First-principles data

We ran r2SCAN+rVV10 on antimony-121 Mössbauer spectra of In₂Sr₂BaSb₄ (space group C2/m) and found that its average isomer shift relative to InSb is 0.00 mm/s.
We ran r²SCAN on antimony-121 Mössbauer spectra of Pd₃ZrSr₂Sb₄ (space group P-4m2) and found that its average isomer shift relative to InSb is 0.49 mm/s.